DFT results

Crystal & Space group & System & Theory & Remark & Seebeck coefficient α for a doping density of 1e+18/cm³ at 300 K [μV K⁻¹] & Seebeck coefficient α for a doping density of 1e+19/cm³ at 300 K [μV K⁻¹] & Seebeck coefficient α for a doping density of 1e+20/cm³ at 300 K [μV K⁻¹] & Seebeck coefficient α for a doping density of 1e+21/cm³ at 300 K [μV K⁻¹] \\
\hline
rhombohedral AlAgS$_{2}$ & R$\bar{3}$m, rhombohedral & hole carriers & HSE06 with spin–orbit coupling & - & 625 & 427 & 234 & 73 \\
monoclinic Pd$_{2}$Ni$_{2}$Ti$_{2}$ZrAs$_{4}$ & Pm, monoclinic & hole carriers & r2SCAN with spin–orbit coupling & The undoped crystal's own electrons and holes change the coefficient by 10 μV/K or more up to 10²⁰ per cm³ at 300 K, up to 10²¹ at 600 K and up to 10²¹ at 900 K, and the second set's often at heavier doping and lower temperature too. Those values, of which some even have their sign reversed, hang on the overlap, and on giving electrons and holes the same relaxation time. r2SCAN can close a real gap. HSE06 gives these bands no gap & -7 & -6 & 8 & 49 \\
CaMg3(CO3)4 & R32 & electrons & HSE06 with spin–orbit coupling & - & -594 & -396 & -206 & -63 \\
Sm4N2S3 & C2/m & holes & HSE06 & - & 502 & 307 & 136 & 30 \\
monoclinic Zr$_{3}$O$_{3}$N$_{2}$ & Cm, monoclinic & negative charge carriers (e⁻) & r2SCAN with spin–orbit coupling & - & -564 & -367 & -181 & -40 \\
monoclinic Al$_{4}$MgO$_{7}$ & C2/c, monoclinic & hole carriers & r2SCAN with spin–orbit coupling & - & 666 & 469 & 278 & 123 \\
minrecordite CaZnC$_{2}$O$_{6}$ & - & hole carriers & r2SCAN with spin–orbit coupling & - & 738 & 540 & 344 & 159 \\
monoclinic TeO$_{2}$ & C2/c, monoclinic & hole carriers & HSE06 with spin–orbit coupling & - & 517 & 321 & 143 & 41 \\